r²SCAN with HSE06 band edges run on GaLaOS2 (Pbcm, no. 57), point defect V_La, at the chemical potential limit most favorable to the defect (remark: further charges may be stable) finished: formation energy in the +3 charge state with the Fermi level at the valence band maximum = 0.10 eV, formation energy in the +1 charge state with the Fermi level at the valence band maximum = 1.15 eV, formation energy in the -1 charge state with the Fermi level at the valence band maximum = 2.68 eV, formation energy in the -3 charge state with the Fermi level at the valence band maximum = 4.88 eV
r²SCAN+rVV10 with HSE06 band edges run on Sb8Se3S9 (P-1, no. 2), point defect Se_i, at the chemical potential limit most favorable to the defect (remark: further charges may be stable) finished: formation energy in the +4 charge state with the Fermi level at the valence band maximum = -0.84 eV, formation energy in the +3 charge state with the Fermi level at the valence band maximum = -0.35 eV, formation energy in the +2 charge state with the Fermi level at the valence band maximum = -0.04 eV, formation energy in the +1 charge state with the Fermi level at the valence band maximum = 0.74 eV, formation energy in the -1 charge state with the Fermi level at the valence band maximum = 2.93 eV
r²SCAN with HSE06 band edges run on Li4InAsO6 (C2), Si on As's site, in the growth that favours it most (remark: further charges may be stable) finished: formation energy in the 0 charge state with the Fermi level at the valence band maximum = 1.20 eV, formation energy in the -1 charge state with the Fermi level at the valence band maximum = 2.82 eV
r²SCAN+rVV10 with HSE06 band edges run on WMoSe4 (P-6m2), Gd on W's site, in the growth that favours it most (remark: further charges may be stable) finished: formation energy in the 0 charge state with the Fermi level at the valence band maximum = 4.03 eV
r²SCAN+rVV10 with HSE06 band edges run on CsAgO (I4/mmm, tetragonal), samarium-for-silver substitution, in the growth limit that most favours this defect (remark: further charges may be stable) finished: formation energy in the +2 charge state with the Fermi level at the valence band maximum = 2.35 eV, formation energy in the +1 charge state with the Fermi level at the valence band maximum = 3.68 eV, formation energy in the 0 charge state with the Fermi level at the valence band maximum = 5.89 eV
r²SCAN with HSE06 band edges run on Be5Te3Se2 (I-4m2, no. 119), point defect Be_i, at the chemical potential limit most favorable to the defect (remark: further charges may be stable) finished: formation energy in the +2 charge state with the Fermi level at the valence band maximum = 0.94 eV, formation energy in the +1 charge state with the Fermi level at the valence band maximum = 2.24 eV, formation energy in the 0 charge state with the Fermi level at the valence band maximum = 4.31 eV
r²SCAN with HSE06 band edges run on Be2PN3 (Cmc21, no. 36), point defect S_N, Wyckoff site 8b, x = 0.16, y = 0.17, z = 0.38, growth conditions minimizing the defect formation energy finished: formation energy in the +1 charge state with the Fermi level at the valence band maximum = -0.14 eV, formation energy in the 0 charge state with the Fermi level at the valence band maximum = 4.94 eV, formation energy in the -1 charge state with the Fermi level at the valence band maximum = 10.08 eV, formation energy in the -2 charge state with the Fermi level at the valence band maximum = 16.07 eV, formation energy in the -3 charge state with the Fermi level at the valence band maximum = 21.81 eV
r²SCAN with HSE06 band edges run on paracostibite (CoSbS), point defect O_S, at the chemical potential limit most favorable to the defect finished: formation energy in the 0 charge state with the Fermi level at the valence band maximum = 1.79 eV
r²SCAN with HSE06 band edges run on ZrBaO3 (R-3c, no. 167), point defect Dy_Ba, at the chemical potential limit most favorable to the defect (remark: further charges may be stable) finished: formation energy in the +1 charge state with the Fermi level at the valence band maximum = -2.71 eV, formation energy in the 0 charge state with the Fermi level at the valence band maximum = 1.99 eV
r²SCAN with HSE06 band edges run on Sc2SrF8 (C2/m, no. 12), point defect S_F, 4g site at (0, 0.26, 0), under growth conditions most favorable to the defect (remark: further charges may be stable) finished: formation energy in the +3 charge state with the Fermi level at the valence band maximum = -6.29 eV, formation energy in the +2 charge state with the Fermi level at the valence band maximum = -3.00 eV, formation energy in the 0 charge state with the Fermi level at the valence band maximum = 3.42 eV, formation energy in the -1 charge state with the Fermi level at the valence band maximum = 7.83 eV
r²SCAN with HSE06 band edges run on SnMg6O8 (Fm-3m, no. 225), point defect N_O, at (0.24, 0, 0), Wyckoff 24e, for the growth condition that minimizes the defect's E_f (remark: The perfect crystal gains by a distortion that a defect or a carrier set off in another calculation, so it is probably unstable at 0 K, and these numbers are for the undistorted form) finished: formation energy in the +1 charge state with the Fermi level at the valence band maximum = 2.54 eV, formation energy in the 0 charge state with the Fermi level at the valence band maximum = 3.77 eV, formation energy in the -1 charge state with the Fermi level at the valence band maximum = 6.24 eV
r²SCAN with HSE06 band edges run on SnGeO4 (I41md), N on O's site, site 8b at 0 0.19 0.73, in the growth that favours it most finished: formation energy in the +1 charge state with the Fermi level at the valence band maximum = 2.40 eV, formation energy in the 0 charge state with the Fermi level at the valence band maximum = 2.54 eV, formation energy in the -1 charge state with the Fermi level at the valence band maximum = 4.83 eV